Simulation summary

BaCeCl6Li (P-31c, No. 163) | r²SCAN+U | energy offset ΔE to the next same-spin valence band 0.00 eV | energy offset to the valence-band maximum of the other spin channel 2.19 eV
F3Mo5O12 (P1, No. 1) | r²SCAN+U | energy offset ΔE to the next same-spin valence band 0.21 eV
Sr2ZnUS5 (Cmc21) | r²SCAN | energy offset ΔE to the next same-spin valence band 0.00 eV
K2O4OsRb2 (C2/m, No. 12) | r²SCAN | energy offset ΔE to the next same-spin valence band 0.00 eV
Ba2CmTaO6 (R-3, No. 148) | r²SCAN | energy offset ΔE to the next same-spin valence band 0.00 eV
Mg2Na3O6Os (C2/m, No. 12) | r²SCAN | energy offset ΔE to the next same-spin valence band 0.13 eV
Cs4O17Si4U3 (Cm, No. 8) | r²SCAN+U | energy offset ΔE to the next same-spin valence band 0.28 eV | energy offset to the valence-band maximum of the other spin channel 2.31 eV
Ac2LiO6W (P21/c, No. 14) | r²SCAN+U | energy offset ΔE to the next same-spin valence band 2.32 eV
Ba2PbYbO6 (P-1) | r²SCAN | energy offset ΔE to the next same-spin valence band 0.01 eV
Ce2Cl2Si (R-3m, No. 166) | r²SCAN+rVV10 | energy offset ΔE to the next same-spin valence band 0.00 eV
GaO6V2 (P42nm, No. 102) | r²SCAN+U | energy offset ΔE to the next same-spin valence band 0.00 eV
orthorhombic perovskite FeO3Sm | r²SCAN+U | energy offset ΔE to the next same-spin valence band 0.00 eV
GdRbTe4 (P4/nbm, No. 125) | r²SCAN+rVV10 | energy offset ΔE to the next same-spin valence band 0.63 eV
Sr4CrTaO8 (Cmmm) | r²SCAN+U | energy offset ΔE to the next same-spin valence band 0.00 eV
CuFeO6Pb2Sr2 (Pmc21, No. 26) | r²SCAN+U | energy offset ΔE to the next same-spin valence band 0.59 eV
I6Na2PuRb (R3, No. 146) | r²SCAN+rVV10 | energy offset ΔE to the next same-spin valence band 0.15 eV | energy offset to the valence-band maximum of the other spin channel 0.91 eV